amorphous Sn14Se86 was studied in r2SCAN+rVV10 (remark: a learned potential made the glass), where its density equals 4.520 g/cm³, its Young's modulus equals 13.185 GPa, its mean coordination equals 2.313, its mean bond length equals 2.469 Å and its formation energy equals -0.056 eV/atom.